| Crystal | Space group | Case | Functional | Remark | Result | expt. |
|---|---|---|---|---|---|---|
| Mn4N | Pm-3m | - | r2SCAN | - | density of states within about 0.2 eV of the Fermi level 0.853 states/eV per atom; spin polarisation near the Fermi level -64.04 %; largest spin moment on one atom 3.968 μB | ordered moment 0.9 μB (perovskite type, for Mn, Mn(f) site, antiparallel to Mn(e)) |
| ZnCuLa4 | P4/mmm, tetragonal | (110) facet, 10.5 Å thick film | PBEsol | - | density of states within about 0.2 eV of the Fermi level 1.218 states/eV per atom | - |
| Al2Au5Y | I4/mmm, tetragonal | - | LDA | - | density of states within about 0.2 eV of the Fermi level 0.379 states/eV per atom | - |
| Al7CaSr2 | P-4m2, tetragonal | - | OFR2 | doubtful | density of states within about 0.2 eV of the Fermi level 0.336 states/eV per atom | - |
| ZrSi3CGe3 | Amm2, orthorhombic | - | HSE06 | doubtful | density of states within about 0.2 eV of the Fermi level 0.335 states/eV per atom | - |
| Mo4Nb3Ta | Pmmm, orthorhombic | +1.6% strain applied along the [010] axis | r2SCAN+SOC | - | density of states within about 0.2 eV of the Fermi level 0.595 states/eV per atom; energy relative to the unstrained cell 2.407 meV/atom; uniaxial stress, positive in tension 2.788 GPa | - |
| HfMnAu4 | C2/m | - | PBEsol | - | density of states within about 0.2 eV of the Fermi level 0.379 states/eV per atom; spin polarisation near the Fermi level 32.20 %; shear modulus (Hill average) 49.36 GPa; Young's modulus (Hill average) 134.2 GPa; largest spin moment on one atom 4.018 μB; Poisson's ratio (Hill average) 0.359 | - |
| AlCuAu2 | P4/mmm, tetragonal | at the lattice parameters of Pt2CuAl | r2SCAN | - | density of states within about 0.2 eV of the Fermi level 0.262 states/eV per atom; mean Fermi velocity 11.63 10⁵ m/s; Drude plasma energy (mean over directions) 8.793 eV; Drude plasma energy (in the basal plane) 8.762 eV; Drude plasma energy (along c) 8.854 eV; resistivity times mean free path, ρλ (mean over directions) 8.018 10⁻¹⁶ Ω m² | - |
| Hf3S4Te2 | C2/m | - | EV93 | - | density of states within about 0.2 eV of the Fermi level 0.113 states/eV per atom | - |
| Mn3Fe4 | C2/m | - | HSE06 | - | density of states within about 0.2 eV of the Fermi level 0.420 states/eV per atom; spin polarisation near the Fermi level -56.00 %; largest spin moment on one atom 3.602 μB | - |
| InTaS2 | P-6m2, hexagonal | - | TM | - | density of states within about 0.2 eV of the Fermi level 0.326 states/eV per atom; mean Fermi velocity 4.993 10⁵ m/s | - |
| NiRu5W2 | Amm2, orthorhombic | +2% isotropic strain within the (001) plane | PBEsol | doubtful: the average over energy may be far from the value at the Fermi level itself, and can even change the other way | density of states within about 0.2 eV of the Fermi level 0.741 states/eV per atom | - |
| MnCoCaGe2 | I-4m2, tetragonal | (001) biaxial strain, ε∥ = +1.5%, ε⊥ = 0 | PBEsol | - | density of states within about 0.2 eV of the Fermi level 0.533 states/eV per atom; spin polarisation near the Fermi level -21.17 %; largest spin moment on one atom 2.453 μB; energy relative to the unstrained cell 4.702 meV/atom; mean in-plane stress, positive in tension 2.959 GPa | - |
| NiPd2WGe2 | P-4m2, tetragonal | - | WC | - | density of states within about 0.2 eV of the Fermi level 1.015 states/eV per atom | - |
| AlNi6Hf | P4/mmm, tetragonal | at the lattice parameters of HfNi6Sn | r2SCAN | - | density of states within about 0.2 eV of the Fermi level 0.783 states/eV per atom | - |
| Rh4ZrMg2Ge | P4/mmm, tetragonal | - | r2SCAN | - | density of states within about 0.2 eV of the Fermi level 0.255 states/eV per atom | - |
| MoTiN | I4_1md, tetragonal | - | LDA | - | density of states within about 0.2 eV of the Fermi level 0.748 states/eV per atom | - |
| ReCrV8 | C2/m, monoclinic | - | SG4 | - | density of states within about 0.2 eV of the Fermi level 1.289 states/eV per atom | - |
| Sc3Zr2Co2 | C2/m | at 4 GPa | r2SCAN | - | density of states within about 0.2 eV of the Fermi level 0.970 states/eV per atom | - |
| GaInAg2Ca4 | R-3m, rhombohedral | - | LDA | - | density of states within about 0.2 eV of the Fermi level 0.618 states/eV per atom | - |
| CoLa3Sb | Pm-3m, cubic | - | HSE06 | - | density of states within about 0.2 eV of the Fermi level 0.631 states/eV per atom | - |
| Li | Im-3m | +2.4% uniaxial strain along [001] | rev-vdW-DF2 | - | density of states within about 0.2 eV of the Fermi level 0.485 states/eV per atom; mean Fermi velocity 8.278 10⁵ m/s; energy relative to the unstrained cell -0.120 meV/atom; uniaxial stress, positive in tension -0.036 GPa | - |
| Al3NiRh2 | P4/mmm, tetragonal | - | mBEEF | - | density of states within about 0.2 eV of the Fermi level 0.384 states/eV per atom | - |
| NiRuCa2Ge2 | P-4m2, tetragonal | - | HSE06 | - | density of states within about 0.2 eV of the Fermi level 0.415 states/eV per atom; shear modulus (Hill average) 44.39 GPa; Young's modulus (Hill average) 109.2 GPa; elastic constant C11 157.3 GPa; elastic constant C12 47.80 GPa; elastic constant C13 46.90 GPa | - |